1. GeS (100) [Pnma] with an YB6 (111) [Pm-3m] overlayer: r2SCAN+rVV10 (remark: this method failed a lab check: work of separation) work of interfacial separation 0.54 J/m2
2. P4/mmm Sr2Nb5O9(001) on Fm-3m Ir(100), fit 2: r2SCAN+rVV10 work of interfacial separation 3.03 J/m2, shortest distance across the interface 2.34 Å, contact potential -3.00 eV
3. Co2MnGe (110) [Fm-3m] with a PrMg (110) [Pm-3m] overlayer: r2SCAN+rVV10 work of interfacial separation 2.47 J/m2, shortest distance across the interface 2.66 Å, contact potential -1.25 eV
4. Pa-3 PtAs2(100) on P63/mmc AgCoO2(10-10): r2SCAN+rVV10 work of interfacial separation 0.922 J/m2, shortest distance across the interface 1.77 Å, interfacial dipole 0.239 eV
5. Pnma LaFeO3(100) on Pnma YScO3(100): r2SCAN+rVV10 work of interfacial separation 2.88 J/m2, shortest distance across the interface 2.03 Å, interfacial dipole 0.217 eV
6. Pm-3m NbO(100) on P4/mmm TiAlN2(001) [rock salt (100)]: r2SCAN+rVV10 work of interfacial separation 4.71 J/m2, shortest distance across the interface 2.18 Å, contact potential 1.40 eV
7. P-43n Ag3PO4(100) on Fm-3m MgO(100): r2SCAN+rVV10 work of interfacial separation 0.920 J/m2, shortest distance across the interface 2.09 Å, interfacial dipole 0.678 eV
8. Fm-3m BaF2(111) on F-43m InAs(111)A, fit 2: r2SCAN+rVV10 work of interfacial separation 0.640 J/m2, shortest distance across the interface 2.34 Å, interfacial dipole -1.09 eV
9. Pnnm Bi2O2S(011) on R-3m KLaS2(0001), fit 2: r2SCAN+rVV10 work of interfacial separation 0.698 J/m2, shortest distance across the interface 2.53 Å, interfacial dipole 2.02 eV
10. TaN-ended TaN (10−11) (tungsten carbide type)/Na (110) interface: r2SCAN+rVV10 work of separation (WoS) 1.12 J/m2, metal–substrate work of adhesion W_a (not exceeding 2σ_metal) 0.526 J/m2, wetting angle θ 0 deg, interfacial distance 2.20 Å
11. LiF (100) [Fm-3m] with a GaSb (100) [F-43m] overlayer: r2SCAN+rVV10 work of interfacial separation 0.233 J/m2, shortest distance across the interface 2.33 Å, interfacial dipole 1.32 eV
12. LaMg2 (100) [Fd-3m] with an In (110) [I4/mmm] overlayer, lattice match 4: r2SCAN+rVV10 work of interfacial separation 2.39 J/m2, shortest distance across the interface 2.91 Å, contact potential 1.24 eV
13. P6/mmm NbAu2(10-10) on P-1 HfZrO4(110) [baddeleyite (110)]: r2SCAN+rVV10 (remark: this method failed a lab check: work of separation) work of interfacial separation 2.51 J/m2
14. Al (100) [Fm-3m] with a Ru2B3 (10-12) [P63/mmc] overlayer: r2SCAN+rVV10 work of interfacial separation 3.70 J/m2, shortest distance across the interface 2.14 Å, contact potential 0.835 eV
15. fluorite-type BaF2 (110)/Pt (001) interface: r2SCAN+rVV10 (remark: this method failed a lab check: a work of adhesion's change between two substrates) work of separation (WoS) 0.49 J/m2, metal–substrate work of adhesion W_a (not exceeding 2σ_metal) 0.49 J/m2, wetting angle θ 143 deg
16. KBrO3 (11-20) [R3m] with a MgF2 (100) [P42/mnm] overlayer: r2SCAN+rVV10 work of interfacial separation 0.571 J/m2, shortest distance across the interface 2.13 Å, interfacial dipole 2.27 eV
17. Rh2O3 (010) [Pbcn] with a LaAlO3 (110) [Pm-3m] overlayer: r2SCAN+rVV10 work of interfacial separation 3.20 J/m2, shortest distance across the interface 1.96 Å, interfacial dipole -1.19 eV
18. P63/mmc Tl(10-10) on I4/mmm Ba2HfS4(001): r2SCAN+rVV10 (remark: this method failed a lab check: work of separation) work of interfacial separation 0.48 J/m2
19. VAgP2S6 homobilayer: r2SCAN+rVV10 (remark: this method failed a lab check: work of separation) interlayer separation energy 0.253 J/m2
20. Al (100) [Fm-3m] with a Nb2Se (001) [C2/m] overlayer: r2SCAN+rVV10 work of interfacial separation 1.41 J/m2, shortest distance across the interface 2.78 Å, contact potential -0.75 eV
21. LaS (100) [Fm-3m] with a ScSe (100) [Fm-3m] overlayer: r2SCAN+rVV10 work of interfacial separation 0.73 J/m2, shortest distance across the interface 3.02 Å, contact potential 0.98 eV
22. P63/mmc InSe(0001) on P-3m1 Ge2As2Te5(0001): r2SCAN+rVV10 work of interfacial separation 0.290 J/m2, shortest distance across the interface 3.90 Å, interfacial dipole 0.145 eV
23. Ni3Se2 (01-12) [R32] with an AcH2 (110) [Fm-3m] overlayer: r2SCAN+rVV10 work of interfacial separation 2.53 J/m2, shortest distance across the interface 1.56 Å, contact potential -3.12 eV
24. P6/mmm CoSn(0001) on R-3m Ba3V2O8(0001): r2SCAN+rVV10 (remark: this method failed a lab check: work of separation) work of interfacial separation 0.526 J/m2
25. CdSe (110) [F-43m] with a MnO2 (110) [P42/mnm] overlayer: r2SCAN+rVV10 work of interfacial separation 1.14 J/m2, shortest distance across the interface 2.20 Å, interfacial dipole 1.30 eV
26. anti-anatase-type Mo2N (001)/In (101) interface: r2SCAN+rVV10 work of separation (WoS) 2.04 J/m2, metal–substrate work of adhesion W_a (not exceeding 2σ_metal) 1.03 J/m2, wetting angle θ 0 deg, interfacial distance 2.10 Å
27. SrSe (100) [Fm-3m] with a SrO (100) [Fm-3m] overlayer: r2SCAN+rVV10 work of interfacial separation 0.467 J/m2, shortest distance across the interface 2.51 Å, interfacial dipole -0.794 eV
28. Ru (0001) [P63/mmc] with an Y4C5 (100) [Pbam] overlayer: r2SCAN+rVV10 work of interfacial separation 2.31 J/m2, shortest distance across the interface 1.92 Å, contact potential -1.63 eV
29. bixbyite-type Sc2O3 (110)/Pt (001) interface: r2SCAN+rVV10 (remark: this method failed a lab check: a work of adhesion's change between two substrates) work of separation (WoS) 1.50 J/m2, metal–substrate work of adhesion W_a (not exceeding 2σ_metal) 1.50 J/m2, wetting angle θ 113 deg
30. Ca4As2O (001) [I4/mmm] with a K2Se (111) [Fm-3m] overlayer: r2SCAN+rVV10 work of interfacial separation 0.45 J/m2, shortest distance across the interface 3.15 Å, interfacial dipole -1.83 eV
31. CaF2 (110) [Fm-3m] with an Y2GeO5 (20-1) [C2/c] overlayer: r2SCAN+rVV10 work of interfacial separation 0.99 J/m2, shortest distance across the interface 2.14 Å, interfacial dipole 1.58 eV
32. PbCl2 (001) [Pnma] with a TiGe2 (010) [Fddd] overlayer: r2SCAN+rVV10 (remark: this method failed a lab check: work of separation) work of interfacial separation 0.68 J/m2